Calculated properties

Rh3Au (space group Pm-3m), on the lattice of Pt3Au / MACE-MPA-0 (machine-learned potential) / softest optical mode frequency at q = 0 (negative if unstable) 89.01 cm-1
Cd2Te3Zn (space group P3m1), ε_biax = +1% in the (0001) plane, all other strains zero / HSE06 / softest optical mode frequency at q = 0 (negative if unstable) 30.06 cm-1
AsTi (space group P-6m2), (0001) biaxial strain, ε = -3% / HSE06 / softest optical mode frequency at q = 0 (negative if unstable) 264.9 cm-1
S5Sn3Te (space group P3m1), using the Zr3S5Te cell parameters / r²SCAN+rVV10 / softest optical mode frequency at q = 0 (negative if unstable) 20.27 cm-1
YSc2InN4 (space group Cmmm) / r2SCAN / softest optical mode frequency at q = 0 (negative if unstable) 127.3 cm-1
Hf2MoN3 (space group Immm) / PET-MAD-S 1.6 (machine-learned potential) / softest optical mode frequency at q = 0 (negative if unstable) -217.2 cm-1
VPd2Cu (space group P4/mmm) / rev-vdW-DF2 / softest optical mode frequency at q = 0 (negative if unstable) 104.8 cm-1
MoNbS3Se (space group P3m1), under uniaxial strain of +1.5% in the [11-20] direction, other dimensions fixed / r²SCAN+D3(BJ) / softest optical mode frequency at q = 0 (negative if unstable) 25.18 cm-1